When PbAgF6 in P-1 is calculated with SevenNet-l3i5 (machine-learned potential), the unit cell volume is 150.6 Å³ and the number of atoms in the cell is 8.
When SrRh2Zn in R-3m is calculated with vdW-DF-cx, the unit cell volume (hexagonal axes) is 258.0 Å³ and the number of formula units Z is 3.
We ran r2SCAN+rVV10 on Zr2Hf2KN5 in R-3m and found that its unit cell volume (hexagonal axes, Z = 3) is 390.9 Å³.
When IrBa3TlO6 in R-3c is calculated with DFT-r2SCAN, the unit cell volume (hexagonal axes, 66 atoms) is 1083 Å³.
We ran DFT-PBEsol on CoB in Cmcm and found that its unit cell volume is 60.52 Å³ and its number of atoms in the cell is 8.
When MgRb3CsI6 in R-3c is calculated with r2SCAN+rVV10, the unit cell volume (hexagonal axes, 66 atoms) is 2930 Å³ and the volume per atom is 44.39 Å³.
When Al2Cu5Pt in R-3m is calculated with DFT-r2SCAN, the unit cell volume (hexagonal axes) is 301.9 Å³ and the number of atoms in the cell is 24.
When Sn5C in P3m1 is calculated with PET-OMat-S (machine-learned potential), the unit cell volume is 178.1 Å³ and the number of formula units Z is 1.
We ran HISS on Al3AgZr4 in I4/mmm and found that its unit cell volume (Z = 2) is 309.5 Å³.
We ran r2SCANh on Ca15PoS14 in Immm and found that its unit cell volume (Z = 2) is 1430 Å³ and its volume per atom is 23.84 Å³.
We ran PBE+D3 on zinc-blende InP and found that its unit cell volume is 209.7 Å³ and its number of atoms in the cell is 8.
When GeF2 in P3_121 is calculated with r2SCAN+rVV10, the unit cell volume (Z = 3) is 139.4 Å³.